Calculated properties

Formula; Symmetry; Theory; Result
Ca-Pd-Bi compound Ca3Pd2Bi3; No. 63; r2SCAN+rVV10; "cell volume V 830.4 Å³; number of formula units Z 4"
PtAgCu2; P4mm; vdW-DF2; cell volume V (4 atoms) 62.76 Å³
InGeP; No. 160; PET-OMat-S (machine-learned potential); "cell volume V (hexagonal axes) 213.9 Å³; number of formula units Z 3"
Ti-Ta compound TiTa2; No. 139; AM05; "cell volume V 103.3 Å³; number of atoms in the cell 6; volume per atom 17.21 Å³"
Ca2Cr(PO4)2·2H2O; No. 2; r2SCAN+U; "cell volume V 193.0 Å³; number of formula units Z 1"
Sr4SiGeF16; No. 12; HSE06; cell volume V (44 atoms) 647.2 Å³
ErTiSi; P4/nmm; PBEsol; cell volume V (6 atoms) 119.4 Å³
Sc2O2Te; I4/mmm; rSCAN; cell volume V (Z = 2) 162.4 Å³